Q: What does r²SCAN with HSE06 band edges give for the ScNiSi/β-Ga2O3(100) interface (remark: this method failed its lab check)?
A: The Schottky barrier Φn is -0.08 eV and the Schottky barrier Φp is 4.27 eV.

Q: What does r²SCAN+rVV10 with HSE06 band edges give for RhTe(10-10) [P63/mmc]/AlGaN2(100) [Pmc21] [wurtzite (11-20)], coincidence cell 2 (remark: this method failed a lab check: a barrier's change between two metals on one substrate)?
A: The Schottky barrier Φn is 2.14 eV and the Schottky barrier Φp is 2.25 eV.

Q: What does r²SCAN+rVV10 with HSE06 band edges give for Nb(110) [Im-3m]/CuSbS2(001) [Pnma] (remark: this method failed a lab check: a barrier's change between two metals on one substrate)?
A: The Schottky barrier Φn is 0.907 eV and the Schottky barrier Φp is 0.732 eV.

Task: estimate the r²SCAN+rVV10 with HSE06 band edges result for La2SiO5(−101) covered by Cu(001).
Answer: Schottky barrier Φn 2.57 eV

Q: What does r²SCAN with HSE06 band edges give for Ti2In5 on O-terminated diamond(001) (remark: this method failed its lab check)?
A: The Schottky barrier Φn is 3.24 eV and the Schottky barrier Φp is 2.06 eV.

Q: What does r²SCAN with HSE06 band edges give for AuIn2 on H-terminated diamond(111) (remark: this method failed its lab check)?
A: The Schottky barrier Φn is 4.78 eV and the Schottky barrier Φp is 0.52 eV.

Task: estimate the r²SCAN with HSE06 band edges result for the IrTe2/6H-SiC(0001) interface (remark: this method failed its lab check).
Answer: Schottky barrier Φn 1.05 eV and Schottky barrier Φp 1.86 eV

Q: What does r²SCAN+rVV10 with HSE06 band edges give for P63/mmc Re(0001) on R-3 CaSnO3(0001) (remark: this method failed a lab check: a barrier's change between two metals on one substrate)?
A: The Schottky barrier Φn is -0.157 eV and the Schottky barrier Φp is 4.96 eV.